According to r2SCAN+rVV10, Ag1 Al1 Ge1 Se4 [I$\bar{4}$] has a number of electrons in occupied 4d states per Ag atom of 9.8, a VBM-referenced center of mass of the occupied Ag 4d partial DOS of -2.92 eV, a number of electrons in occupied 3p states per Al atom of 1.7, a number of electrons in occupied 4s states per Ge atom of 1.3, a VBM-referenced center of mass of the occupied Ge 4s partial DOS of -9.46 eV and a number of electrons in occupied 4p states per Ge atom of 2.2.

According to r2SCAN+U, Cl4 Co5 Mo4 Na2 O16 [P$\bar{1}$] has a number of electrons in occupied 3p states per Cl atom of 5.7 and a VBM-referenced center of mass of the occupied Cl 3p partial DOS of -1.77 eV.

According to DFT (r2SCAN), Ba2 In4 Pt1 Rh1 [Amm2] has a number of electrons in occupied 5p states per Ba atom of 5.9, an E$_F$-referenced center of mass of the occupied Ba 5p partial DOS of -13.78 eV, a number of electrons in occupied 4d states per Rh atom of 8.6, an E$_F$-referenced center of mass of the occupied Rh 4d partial DOS of -1.94 eV, a number of electrons in occupied 5d states per Pt atom of 9.2 and an E$_F$-referenced center of mass of the occupied Pt 5d partial DOS of -3.13 eV.

At the DFT (r2SCAN) level, Rb$_2$Cd$_3$(SO$_4$)$_3$(OH)$_2$·2H$_2$O [Cmc2$_1$] shows a number of electrons in occupied 3p states per S atom of 1.2, a VBM-referenced center of mass of the occupied S 3p partial DOS of -6.06 eV, a number of electrons in occupied 2p states per O atom of 5.0 and a VBM-referenced center of mass of the occupied O 2p partial DOS of -2.97 eV.

At the r2SCAN+U level, Ba1 Fe4 O7 Tm1 [P2$_1$] shows a number of electrons in occupied 5p states per Ba atom of 5.9, a VBM-referenced center of mass of the occupied Ba 5p partial DOS of -12.61 eV, a number of electrons in occupied 5d states per Tm atom of 1.2, a VBM-referenced center of mass of the occupied Tm 5d partial DOS of -4.38 eV, a number of electrons in occupied 3d states per Fe atom of 6.1 and a VBM-referenced center of mass of the occupied Fe 3d partial DOS of -4.26 eV.

According to DFT (r2SCAN), Ba2 Ir1 Sr6 [Fm$\bar{3}$m] has a number of electrons in occupied 5p states per Ba atom of 6.0, an E$_F$-referenced center of mass of the occupied Ba 5p partial DOS of -14.79 eV, a number of electrons in occupied 5d states per Ir atom of 8.9 and an E$_F$-referenced center of mass of the occupied Ir 5d partial DOS of -1.81 eV.

According to DFT (r2SCAN), Ga2 La2 Pd1 [C2/m] has a number of electrons in occupied 5d states per La atom of 2.0, an E$_F$-referenced center of mass of the occupied La 5d partial DOS of -1.89 eV, a number of electrons in occupied 4f states per La atom of 0.1, an E$_F$-referenced center of mass of the occupied La 4f partial DOS of -1.33 eV, a number of electrons in occupied 4d states per Pd atom of 9.2 and an E$_F$-referenced center of mass of the occupied Pd 4d partial DOS of -3.19 eV.

At the DFT (r2SCAN) level, Ni3 Sn2 Y1 [P$\bar{6}$2m] shows a number of electrons in occupied 4d states per Y atom of 2.1, an E$_F$-referenced center of mass of the occupied Y 4d partial DOS of -2.65 eV, a number of electrons in occupied 3d states per Ni atom of 8.9, an E$_F$-referenced center of mass of the occupied Ni 3d partial DOS of -1.87 eV, a number of electrons in occupied 5s states per Sn atom of 1.4 and an E$_F$-referenced center of mass of the occupied Sn 5s partial DOS of -8.28 eV.